Formula	Symmetry	Functional	Result
Al3Rh2CoZr2Hf	Amm2	DFT-r2SCAN	density of states at the Fermi level 0.51 per eV per atom
Co2Fe3SnP6O24	P1	r²SCAN+U	maximum ρλ over the transport axes 639 ×10⁻¹⁶ Ω m²; transport spin polarisation -99 %